| Compound | Symmetry | System | Theory | Result |
|---|---|---|---|---|
| ordered In$_{0.2}$Ga$_{0.8}$P | Imm2, No. 44 | +3% [100] uniaxial strain | SevenNet-0 (machine-learned potential) | E(ε) − E(0) 4.742 meV/atom; σ (uniaxial, tension positive) 2.357 GPa |
| wurtzite InP | P63mc | +3.6% uniaxial strain along [0001], other dimensions held | LDA | E(ε) − E(0) 13.28 meV/atom; σ (uniaxial, tension positive) 4.621 GPa |
| hexagonal MgB$_{2}$ | - | -0.5% [11$\bar{2}$0] uniaxial strain | PET-OMat-S (machine-learned potential) | E(ε) − E(0) 0.342 meV/atom; σ (uniaxial, tension positive) -2.181 GPa |
| α-quartz SiO2 | P3121 | +2.4% biaxial strain in the (0001) plane, other dimensions held | BKS (force field) | E(ε) − E(0) 4.300 meV/atom; mean in-plane normal stress in the tension-positive convention 2.139 GPa |
| B2 CoAl | Pm$\bar{3}$m, No. 221 | (001) biaxial strain, ε$_{∥}$ = -1.5%, ε$_{⊥}$ = 0 | EAM (force field) | E(ε) − E(0) 5.446 meV/atom; mean in-plane normal stress in the tension-positive convention -4.712 GPa |
| B$_{2}$NAs | P$\bar{4}$m2, No. 115 | (100) in-plane biaxial strain of -1% | revTPSS | E(ε) − E(0) 3.128 meV/atom; mean in-plane normal stress in the tension-positive convention -5.161 GPa |
| 2H-SiC | P6$_{3}$mc, No. 186 | (0001) biaxial strain, ε$_{∥}$ = +3%, ε$_{⊥}$ = 0 | EDIP (force field) | E(ε) − E(0) 32.40 meV/atom; mean in-plane normal stress in the tension-positive convention 16.11 GPa |
| K$_{4}$ZnAsP | R3m, No. 160 | -1.5% [11$\bar{2}$0] uniaxial strain | r²SCAN | E(ε) − E(0) 0.746 meV/atom; σ (uniaxial, tension positive) -0.421 GPa |